Computed values

crystal & space group & system & method & remark & formation energy with the Fermi level at midgap [eV] \\
\hline
SrGe$_2$P$_2$ & P4$_2$mc & silicon dopant on a phosphorus site, at the allowed chemical potentials that minimize its formation energy & r2SCAN with HSE06 band edges & - & 1.91 \\
tetragonal scheelite BiVO$_4$ & I4$_1$/a & vanadium vacancy, at the allowed chemical potentials that minimize its formation energy & r2SCAN with HSE06 band edges & - & 4.20 \\
CuBSe$_2$ & Pna2$_1$ & magnesium dopant on a copper site, at the allowed chemical potentials that minimize its formation energy & r2SCAN with HSE06 band edges & - & 1.98 \\
BaGeOF$_4$ & Pbcm & fluorine antisite on the oxygen site, at the allowed chemical potentials that minimize its formation energy & r2SCAN with HSE06 band edges & - & 0.42 \\
ordered Mg$_{0.5}$Zn$_{0.5}$Se & P$\bar{4}$m2 & magnesium antisite on the zinc site, at the allowed chemical potentials that minimize its formation energy & r2SCAN+rVV10 with HSE06 band edges & - & -0.01 \\
LaPS$_4$ & I4$_1$/acd & nitrogen dopant on a sulfur site, 32g position, fractional coordinates 0.07, 0.0, 0.84, growth environment where the defect forms most readily & r2SCAN+rVV10 with HSE06 band edges & - & 1.52 \\
V$_2$O$_5$ (vanadium oxide) & Cc & lithium in an interstitial position, at the allowed chemical potentials that minimize its formation energy & r2SCAN with HSE06 band edges & further charges may be stable & -0.93 \\
wurtzite InAs & P6$_3$mc & nitrogen dopant on an arsenic site, at the allowed chemical potentials that minimize its formation energy & r2SCAN+rVV10 with HSE06 band edges & - & 1.69 \\